arsenopyrite-type RuSSb was studied in DFT (r2SCAN), where its ΔE_hull equals 0.0 meV per atom, its cohesion energy equals 4.47 eV per atom, its ρ equals 7.63 g/cc and its formation energy E_f calculated with spin–orbit coupling (SOC) equals -0.532 eV per atom. Experimentally, it has a density of 7.76 g/cm³ (arsenopyrite type, 298 K, X-ray density). Ag2PbAlF8 (silver lead aluminum fluoride) (space group P-1, No. 2) was studied in DFT (r2SCAN), where its ΔE_hull equals 65 meV per atom, its cohesion energy equals 4.01 eV per atom, its ρ equals 5.87 g/cc and its formation energy E_f calculated with spin–orbit coupling (SOC) equals -2.380 eV per atom. Within DFT (r2SCAN), Mg4ZrN4 (magnesium zirconium nitride) (space group P-1, No. 2) is found to have a ΔE_hull of 115 meV per atom, a cohesion energy of 4.63 eV per atom and a ρ of 3.53 g/cc. Within DFT (r2SCAN), KCuZrS3 (space group Cmcm) is found to have a ΔE_hull of 0.0 meV per atom, a cohesion energy of 4.71 eV per atom and a ρ of 3.71 g/cc.